| crystal | space group | theory | result |
|---|---|---|---|
| Sm2EuBeO5 | P21/c | r²SCAN | m$_e$* along b 0.83 m_e; electron effective mass at 11° from [101] 0.89 m_e; electron effective mass at 26° from [10$\bar{1}$] 0.98 m_e |
| RbTiSn2Cl8 | P-1 | r2SCAN+U+rVV10 | electron effective mass at 21° from [011] 14 m_e; electron effective mass at 9° from [11$\bar{1}$] 20 m_e; electron effective mass at 26° from [1$\bar{1}$1] 42 m_e |
| Y$_3$Ga$_5$SiO$_{14}$ | P3 | r²SCAN | in-plane electron effective mass m*$_{ab}$ 0.41 m_e; electron effective mass m$_e$* along the c direction 0.40 m_e |
| RbMgInP2 | C2/m | r2SCAN+rVV10 | m$_e$* along b 0.12 m_e; electron m* at 13° relative to the a–b plane normal 0.35 m_e; electron effective mass at 13° from the a axis 0.41 m_e |
| K$_5$AlGe$_8$ | R$\bar{3}$m | r²SCAN | in-plane electron effective mass m*$_{ab}$ 0.36 m_e; electron effective mass m$_e$* along the c direction 0.98 m_e |
| RbLiOsCl$_6$ | P312 | r2SCAN+rVV10 | in-plane electron effective mass m*$_{ab}$ 7.2 m_e; electron effective mass m$_e$* along the c direction 20 m_e |
| AgZn$_2$WO$_6$ | P1 | r²SCAN | m$_e$* at 8° from b 6.0 m_e; electron effective mass at 8° from the a axis 7.6 m_e |
| NH$_4$HS$_2$O$_7$ | P2$_1$/c | r2SCAN+rVV10 | electron effective mass at 6° from [10$\bar{1}$] 0.54 m_e; m$_e$* along b 0.66 m_e; electron effective mass at 3° from [101] 0.67 m_e |
| LiNdGeO$_4$ | Pbcn | r²SCAN | electron effective mass along the a axis 0.44 m_e; m$_e$* along b 0.48 m_e; electron effective mass m$_e$* along the c direction 0.57 m_e |
| ZnCoF$_6$ | P$\bar{3}$1c | r2SCAN+U | in-plane electron effective mass m*$_{ab}$ 35 m_e; electron effective mass m$_e$* along the c direction 46 m_e |
| ZrSnSe$_4$ | Imm2 | r2SCAN+rVV10 | m$_e$* along b 0.15 m_e; electron effective mass along the a axis 1.6 m_e |
| Cs$_3$Pb$_2$PaS$_6$ | C2/m | r2SCAN+rVV10 | electron effective mass at 8° from the a axis 15 m_e; m$_e$* along b 23 m_e; electron m* at 8° relative to the a–b plane normal 32 m_e |
| Rb$_2$CuPdF$_6$ | I4/mmm | r²SCAN | in-plane electron effective mass m*$_{ab}$ 2.0 m_e; electron effective mass m$_e$* along the c direction 8.4 m_e |
| PdNpBr$_6$ | C2/m | r2SCAN+rVV10 | electron effective mass m$_e$* along the c direction 1.0 m_e; m$_e$* along b 3.9 m_e |
| C$_7$H$_{12}$O$_2$ | P2$_1$ | r2SCAN+rVV10 | m$_e$* along b 3.9 m_e; electron effective mass along the a axis 14 m_e |
| BeP | C2/m | r²SCAN | m$_e$* along b 0.37 m_e; electron effective mass at 17° from the a axis 0.38 m_e; electron m* at 17° relative to the a–b plane normal 0.44 m_e |
| CaZnAsF | P4/nmm | r²SCAN | in-plane electron effective mass m*$_{ab}$ 0.19 m_e; electron effective mass m$_e$* along the c direction 1.7 m_e |
| La$_2$CuPtO$_6$ | P2$_1$/m | r²SCAN | m$_e$* along b 1.3 m_e; electron effective mass along the a axis 1.4 m_e; effective electron mass along c* 15 m_e |
| TlSCN | Pbcm | r²SCAN | electron effective mass m$_e$* along the c direction 0.32 m_e; m$_e$* along b 0.50 m_e; electron effective mass along the a axis 0.77 m_e |
| BaPbHgO$_2$I$_2$ | Cm | r2SCAN+rVV10 | electron m* at 8° relative to the a–b plane normal 0.67 m_e; m$_e$* along b 0.73 m_e; electron effective mass at 8° from the a axis 1.3 m_e |
| RaSrF4 | I41/amd | r²SCAN | in-plane electron effective mass m*$_{ab}$ 0.48 m_e; electron effective mass m$_e$* along the c direction 0.46 m_e |
| ZrOSCl$_6$ | P2$_1$/c | r2SCAN+rVV10 | electron effective mass at 12° from the normal to the bc plane 2.2 m_e; electron effective mass at 12° from the c axis 4.7 m_e; m$_e$* along b 9.7 m_e |
| Ba$_2$Pb$_2$Cu$_2$TaO$_8$Cl | P4/mmm | r²SCAN | in-plane electron effective mass m*$_{ab}$ 0.70 m_e |
| Hg$_3$AsS$_4$Br | P6$_3$mc | r²SCAN | in-plane electron effective mass m*$_{ab}$ 0.26 m_e; electron effective mass m$_e$* along the c direction 1.9 m_e |
| CaY$_2$Se$_4$ | Pnma | r2SCAN+rVV10 | m$_e$* along b 0.26 m_e; electron effective mass along the a axis 0.58 m_e; electron effective mass m$_e$* along the c direction 1.2 m_e |
| potassium lead neptunium selenide (K2PbNpSe4) | P2/m | r2SCAN+rVV10 | m$_e$* along b 4.9 m_e |
| KCdPuBr$_6$ | P$\bar{3}$1c | r2SCAN+rVV10 | in-plane electron effective mass m*$_{ab}$ 48 m_e |
| CsMnAs | P4/nmm | r2SCAN+rVV10 | in-plane electron effective mass m*$_{ab}$ 0.49 m_e; electron effective mass m$_e$* along the c direction 1.2 m_e |
| Ra3P2S8 | P-3m1 | r2SCAN+rVV10 | in-plane electron effective mass m*$_{ab}$ 0.43 m_e; electron effective mass m$_e$* along the c direction 0.72 m_e |
| TbYO$_2$(OH)$_2$ | Pm | r²SCAN | m$_e$* along b 0.41 m_e; electron effective mass at 8° from the normal to the bc plane 0.51 m_e; electron effective mass at 8° from the c axis 0.60 m_e |
| CsTcHBr$_6$ | P$\bar{1}$ | r2SCAN+rVV10 | electron effective mass at 2° from [10$\bar{1}$] 5.6 m_e; electron effective mass at 8° from [111] 20 m_e; electron effective mass at 19° from [01$\bar{1}$] 48 m_e |
| ScI$_3$ | R$\bar{3}$ | r2SCAN+rVV10 | in-plane electron effective mass m*$_{ab}$ 2.2 m_e; electron effective mass m$_e$* along the c direction 7.0 m_e |